## Ba$_{6}$Fe$_{8}$S$_{15}$ (space group I4/m, #87)
DFT (r2SCAN) results
rms displacement at 298 K (Ba, c): 0.123 Å
rms displacement at 298 K (Ba, perpendicular to c): 0.112 Å
rms displacement at 298 K (Fe, c): 0.100 Å
rms displacement at 298 K (Fe, perpendicular to c): 0.104 Å
rms displacement at 298 K (S, c): 0.110 Å
rms displacement at 298 K (S, perpendicular to c): 0.109 Å

## tricalcium silicate (space group P6$_{3}$mc, #186), evaluated at temperature T = 600 K
DFT (r2SCAN) results
lattice thermal conductivity: 2.0 W/(m K)
isotopically pure lattice thermal conductivity: 2.0 W/(m K)
lattice thermal conductivity in 100 nm grains: 1.8 W/(m K)
lattice thermal diffusivity: 0.71 mm²/s
isochoric heat capacity: 2.78 MJ/(m³ K)
heat capacity weighted anharmonic linewidth percent of frequency: 5.5

## MgAg$_{6}$Zn$_{5}$ (space group Immm, #71)
DFT (r2SCAN) results
wavelength (dip in reflectance): 530 nm
reflectance (dip in reflectance): 57 %

## Cs$_{2}$HfO$_{2}$(O$_{2}$) (space group Cmcm, #63)
DFT (r2SCAN) results
volume: 19.5 Å³/atom

## LaHBrF (space group R$\bar{3}$m, #166)
r2SCAN+rVV10 results
electron mass (in the ab plane): 4.3 m_e
electron mass (along c): 7.1 m_e

## YAgS$_{2}$ (space group P$\bar{4}$2$_{1}$m, #113)
PET-MAD-S 1.6 (machine-learned potential) results
shear modulus (Hill average): 33.10 GPa
Young's modulus (Hill average): 85.84 GPa
elastic constant C11: 111.1 GPa
elastic constant C12: 56.81 GPa
elastic constant C13: 48.80 GPa
elastic constant C33: 103.7 GPa

## KLa(NH$_{2}$)$_{4}$ (space group C2/c, #15)
DFT (r2SCAN) results
quadrupole coupling size (La): 24.6 MHz
highest NQR line (La): 4.97 MHz

## Nd3TiSb5 (space group P63/mcm)
r2SCAN+rVV10 results
resistivity times mean free path along worst axis: 52.5 ×10⁻¹⁶ Ω m²

## Hf$_{3}$PtS$_{8}$ (space group P$\bar{3}$m1, #164)
PET-MAD-S 1.6+D3(BJ) (machine-learned potential) results
remark: without LO-TO splitting
highest zone-center phonon frequency: 338 cm-1

## Nb$_{3}$W (space group Fm$\bar{3}$m, #225), (2 1 1) face
DFT (r2SCAN) results
work function: 3.82 eV

## Mn$_{2}$In (space group Cmcm, #63)
DFT (r2SCAN) results
remark: not the ground state; doubtful: it relaxed to a cell whose proportions differ from the given one's by over 8%; without LO-TO splitting
highest zone-center phonon frequency: 223 cm-1

## Fe$_{2}$Am$_{2}$O$_{3}$Se$_{2}$ (space group I4/mmm, #139)
DFT (r2SCAN) results
calculated whole band gap of the insulating spin: 2.64 eV

## MnPd$_{2}$Ag (space group P4/mmm, #123)
DFT (r2SCAN) results
elastic constant (C11): 191 GPa
elastic constant (C12): 91.0 GPa
elastic constant (C13): 131 GPa
elastic constant (C33): 178 GPa
elastic constant (C44): 88.2 GPa
elastic constant (C66): 55.2 GPa

## Bi$_{2}$GaO$_{6}$ (space group P4$_{2}$/mnm, #136)
DFT (r2SCAN) results
density: 8.33 g/cm³
energy above competing phases: 95 meV/atom
cohesive energy: 3.94 eV/atom
states at Fermi level: 0.27 per eV per atom

## gallium niobate (space group C2/m, #12), H interstitial
DD-RSH-CAM results
transition level above valence band (+1/0): 4.83 eV
transition level below conduction band (+1/0): 1.67 eV
transition level above valence band (0/-1): 5.83 eV
transition level below conduction band (0/-1): 0.67 eV

## Ca$_{3}$Si$_{8}$P$_{14}$ (space group P2$_{1}$/c, #14)
DFT (r2SCAN) results
bulk over shear modulus: 1.42
longitudinal sound speed: 6.50 km/s
transverse sound speed: 3.92 km/s
mean sound speed: 4.33 km/s
Debye temperature: 470 K
minimum lattice thermal conductivity: 1.1 W/(m K)